* ZnGaSnSb3 (space group Cm, monoclinic): r²SCAN+rVV10 unit-cell volume 362.0 Å³, number of atoms in the cell 12
* L12 YbIn3: HSEsol unit cell volume (Z = 1) 97.28 Å³, volume per atom 24.32 Å³
* La2InFeO6 (space group R-3, rhombohedral): SevenNet-l3i5 (machine-learned potential) (remark: not the ground state) unit cell volume (hexagonal axes, 30 atoms) 403.8 Å³
* Ba2AuAl7 (space group P-4m2, tetragonal): MACE-MPA-0 (machine-learned potential) unit-cell volume (Z = 1) 234.3 Å³